r2SCAN+U run on Mg2NbMoO6 (space group R3) finished: Ps = 69.0 μC/cm², upper bound on the polarization switching barrier = 60.4 meV atom⁻¹, upper bound on the polar well depth = 28.4 meV atom⁻¹, upper limit of the intrinsic coercive field = 47.3 MV/cm, E_nonpolar − E_polar = 28.4 meV atom⁻¹
r²SCAN run on Mg₂InVO₆ (space group R3, #146) finished: Ps = 105 μC/cm², upper bound on the polarization switching barrier = 88.4 meV atom⁻¹, upper bound on the polar well depth = 70.3 meV atom⁻¹, upper limit of the intrinsic coercive field = 47.7 MV/cm, E_nonpolar − E_polar = 70.3 meV atom⁻¹
r²SCAN run on wurtzite BeSe (space group P6₃mc, #186) finished: Ps = 69.8 μC/cm², upper bound on the polarization switching barrier = 204 meV atom⁻¹, upper bound on the polar well depth = 204 meV atom⁻¹, upper limit of the intrinsic coercive field = 51.0 MV/cm, E_nonpolar − E_polar = 204 meV atom⁻¹
r²SCAN run on Al5C3N (space group P63mc) finished: Ps = 106 μC/cm², upper bound on the polarization switching barrier = 269 meV atom⁻¹, upper bound on the polar well depth = 269 meV atom⁻¹, upper limit of the intrinsic coercive field = 84.9 MV/cm, E_nonpolar − E_polar = 269 meV atom⁻¹
r²SCAN run on ZnGaON (space group Pmc21) finished: Ps = 107 μC/cm², upper bound on the polarization switching barrier = 140 meV atom⁻¹, upper bound on the polar well depth = 140 meV atom⁻¹, upper limit of the intrinsic coercive field = 31.6 MV/cm, E_nonpolar − E_polar = 140 meV atom⁻¹